First-principles data

r²SCAN+rVV10 with HSE06 band edges predicts that a Sr(001) coating on CaF2(110) has an n-type Schottky barrier of 1.64 eV. r²SCAN+rVV10 with HSE06 band edges predicts that Fm-3m TiC(100) on P-3m1 CaMg2As2(0001) (remark: this method failed a lab check: a barrier's change between two metals on one substrate) has an n-type Schottky barrier of 0.371 eV and a p-type Schottky barrier of 1.47 eV. r²SCAN+rVV10 with HSE06 band edges predicts that Fm-3m Au(111)/P-421m BaSe3(001), fit 2 (remark: this method failed a lab check: a barrier's change between two metals on one substrate) has an n-type Schottky barrier of 0.629 eV and a p-type Schottky barrier of 1.23 eV. r²SCAN with HSE06 band edges predicts that SiGe(100) with a MoIr3 overlayer (remark: this method failed its lab check) has an n-type Schottky barrier of 0.79 eV and a p-type Schottky barrier of 0.24 eV.